First-principles data

Within r2SCAN+rVV10, tin sesquiselenide (Sn₂Se₃) (space group P3̄m1) is found to have an a-axis plasma energy ħω_p of 2.99 eV, a Drude plasma frequency for E ∥ b of 2.99 eV, a plasma frequency for light polarized along c of 2.55 eV and a maximum plasma frequency over all directions of 2.99 eV.